KCuSe₂ in P4/mbm by hybrid DFT (HSE06) => calculated band-gap energy 1.05 eV
Sc₁₂Ni₅In in Immm by DFT (r2SCAN) => calculated band-gap energy 0.00 eV
KNpCl₅ in C2/c by r²SCAN+rVV10 => effective hole mass parallel to a 5.3 m_0, effective mass of holes in the b direction 12 m_0
Ga₇BN₈(021) in Cm by DFT (r2SCAN) => E_surf 1.65 J/m2